We ran r²SCAN on HgZnSeTe in Cc and found that its unit cell volume is 459.0 Å³ and its number of formula units Z is 4.